1. rhombohedral PbSi6C2Ge5 (space group R3m): GFN1-xTB (tight binding) cell volume V (hexagonal axes) 858.3 Å³, number of formula units Z 3
2. MnP-type FeP (space group Pnma): GGA-PBEsol (remark: not the ground state) cell volume V (Z = 4) 87.33 Å³
3. orthorhombic Sr4In2PN (space group Amm2): PET-OMAD-S (machine-learned potential) cell volume V 464.7 Å³, number of atoms in the cell 16
4. monoclinic Na2BiInS4 (space group P2/m): r²SCAN cell volume V (8 atoms) 180.2 Å³, volume per atom 22.52 Å³
5. MgCd3S4 (space group P-43m): HSEsol cell volume V 192.1 Å³, number of formula units Z 1, volume per atom 24.01 Å³
6. tetragonal SbBO4 (space group I-4): r²SCAN cell volume V (Z = 2) 157.9 Å³
7. hexagonal CaSn2P2 (space group P6_3/mmc): optB86b-vdW cell volume V (Z = 2) 284.6 Å³
8. trigonal Au2IrWSe6 (space group P3): r2SCAN+rVV10 cell volume V 916.4 Å³, number of formula units Z 4, volume per atom 22.91 Å³